According to r2SCAN + spin-orbit coupling, Cu2GaInTe4 (space group I-42m, #121) (remark: The undoped crystal's own electrons and holes change the coefficient by 10 μV/K or more up to 10¹⁸ per cm³ at 300 K, up to 10¹⁹ at 600 K and up to 10²⁰ at 900 K, and the second set's often at heavier doping and lower temperature too. Those values, of which some even have their sign reversed, hang on the gap, and on giving electrons and holes the same relaxation time. r2SCAN usually makes a gap too narrow. HSE06 gives these bands a gap of 0.62 eV) has a undoped Seebeck coefficient (300 K) of -138 μV/K, a undoped Seebeck coefficient (600 K) of -102 μV/K and a undoped Seebeck coefficient (900 K) of -88 μV/K.
According to HSE06 + spin-orbit coupling, Sr3Zn2P4 (space group C2/m) has a undoped Seebeck coefficient (best conducting, 300 K) of 192 μV/K, a undoped Seebeck coefficient (best conducting, 600 K) of 136 μV/K, a undoped Seebeck coefficient (best conducting, 900 K) of 110 μV/K, a undoped Seebeck coefficient (second, 300 K) of -170 μV/K, a undoped Seebeck coefficient (second, 600 K) of -129 μV/K and a undoped Seebeck coefficient (second, 900 K) of -113 μV/K.
According to r2SCAN + spin-orbit coupling, ReGaSi (space group P4/nmm) (remark: The undoped crystal's own electrons and holes change the coefficient by 10 μV/K or more up to 10¹⁸ per cm³ at 300 K, up to 10¹⁹ at 600 K and up to 10²⁰ at 900 K, and the second set's often at heavier doping and lower temperature too. Those values hang on the gap, and on giving electrons and holes the same relaxation time. HSE06 gives these bands a gap of 0.63 eV) has a undoped Seebeck coefficient (300 K) of 131 μV/K and a undoped Seebeck coefficient (600 K) of 31 μV/K.
At the r2SCAN + spin-orbit coupling level, S3SeSn3 (space group P21/m, #11) (remark: The undoped crystal's own electrons and holes change the coefficient by 10 μV/K or more up to 10¹⁹ per cm³ at 300 K, up to 10²⁰ at 600 K and up to 10²⁰ at 900 K, and the second set's often at heavier doping and lower temperature too. Those values, of which some even have their sign reversed, hang on the overlap, and on giving electrons and holes the same relaxation time. r2SCAN can close a real gap. HSE06 gives these bands a gap of 0.20 eV) shows a undoped Seebeck coefficient (300 K) of 37 μV/K, a undoped Seebeck coefficient (600 K) of 9 μV/K and a undoped Seebeck coefficient (900 K) of -11 μV/K.
At the HSE06 + spin-orbit coupling level, AuCuSe3Te (space group P21/m, #11) shows a undoped Seebeck coefficient (best conducting, 300 K) of -658 μV/K, a undoped Seebeck coefficient (best conducting, 600 K) of -360 μV/K, a undoped Seebeck coefficient (best conducting, 900 K) of -270 μV/K, a undoped Seebeck coefficient (second, 300 K) of 250 μV/K, a undoped Seebeck coefficient (second, 600 K) of 102 μV/K and a undoped Seebeck coefficient (second, 900 K) of 62 μV/K.
At the HSE06 + spin-orbit coupling level, LaP2 (space group Cc) shows a undoped Seebeck coefficient (best conducting, 600 K) of -422 μV/K, a undoped Seebeck coefficient (best conducting, 900 K) of -443 μV/K, a undoped Seebeck coefficient (second, 600 K) of -564 μV/K, a undoped Seebeck coefficient (second, 900 K) of -490 μV/K, a undoped Seebeck coefficient (third, 600 K) of -304 μV/K and a undoped Seebeck coefficient (third, 900 K) of -409 μV/K.
According to HSE06 + spin-orbit coupling, orthorhombic BaNi2P4 has a undoped Seebeck coefficient (a, 300 K) of 3 μV/K, a undoped Seebeck coefficient (a, 600 K) of 5 μV/K, a undoped Seebeck coefficient (a, 900 K) of 8 μV/K, a undoped Seebeck coefficient (b, 300 K) of 7 μV/K, a undoped Seebeck coefficient (b, 600 K) of 14 μV/K and a undoped Seebeck coefficient (b, 900 K) of 19 μV/K.
At the HSE06 + spin-orbit coupling level, Ca5As3F (space group I4/mcm) shows a undoped Seebeck coefficient (a, 900 K) of 118 μV/K and a undoped Seebeck coefficient (c, 900 K) of -713 μV/K.
At the HSE06 + spin-orbit coupling level, BaFSbSe2 (space group P-1, #2) shows a undoped Seebeck coefficient (best conducting, 900 K) of -933 μV/K and a undoped Seebeck coefficient (second, 900 K) of -586 μV/K.
According to HSE06 + spin-orbit coupling, PbSnTe2 (space group R-3m, #166) has a undoped Seebeck coefficient (300 K) of 10 μV/K, a undoped Seebeck coefficient (600 K) of 21 μV/K and a undoped Seebeck coefficient (900 K) of 31 μV/K.
At the r2SCAN + spin-orbit coupling level, rocksalt lanthanum monoarsenide (space group Fm-3m, #225) (remark: The undoped crystal's own electrons and holes change the coefficient by 10 μV/K or more up to 10¹⁹ per cm³ at 300 K, up to 10²⁰ at 600 K and up to 10²⁰ at 900 K, and the second set's often at heavier doping and lower temperature too. Those values, of which some even have their sign reversed, hang on the overlap, and on giving electrons and holes the same relaxation time. r2SCAN can close a real gap. HSE06 gives these bands no gap) shows a undoped Seebeck coefficient (300 K) of -60 μV/K, a undoped Seebeck coefficient (600 K) of -58 μV/K and a undoped Seebeck coefficient (900 K) of -43 μV/K.
At the r2SCAN + spin-orbit coupling level, C14H6AgN7O3 (space group Cm) shows a undoped Seebeck coefficient (900 K) of 328 μV/K.